## rhombohedral Zr<sub>2</sub>Mn<sub>3</sub>Be (#166)
DFT (r2SCAN) results
conventional cell volume (hexagonal axes): 283.1 Å³
number of atoms in the cell: 18
volume per atom: 15.73 Å³